According to DFT (r2SCAN), monoclinic LaYRu2Si4 in No. 6 has a volume of the conventional unit cell (8 atoms) of 147.1 Å³.

According to DFT (r2SCAN), monoclinic IrTaO5 in No. 9 has a volume of the conventional unit cell (28 atoms) of 319.8 Å³.

At the DFT (r2SCAN) level, orthorhombic MgNiIr5CdB2 in No. 65 shows a volume of the conventional unit cell of 517.2 Å³ and a number of atoms in the cell of 40.

According to optB86b-vdW, monoclinic AuSb16F47 in No. 8 has a volume of the conventional unit cell of 2099 Å³ and a number of formula units Z of 2.